Calculations on C13H10Cl2N2O (P-1) with r2SCAN+rVV10 shifted to the HSE06 gap yield a n(589 nm) at 28° from c of 1.54, a n(589 nm) at 63° from c of 2.03 and a refractive index n at 40° from [100] (λ = 589 nm) of 2.11.